cubic Sr3SnS4 (space group Pm-3m) by HSE06 -> highest zone-centre vibrational wavenumber from HSE06, excluding the LO shift 223 1/cm
tetragonal AgMg2GaSe4 (space group I-42m) by HSE06 -> highest zone-centre vibrational wavenumber from HSE06, excluding the LO shift 279 1/cm, integrated molar absorption coefficient of the strongest IR line at the HSE06 level 695 km/mol per formula unit, volume-normalized sum of all IR mode intensities calculated with HSE06 8.73 km/mol per Å³, HSE06 IR intensity ratio I_max/ΣI 39 %, wavenumber of the most intense infrared band calculated with HSE06 277 1/cm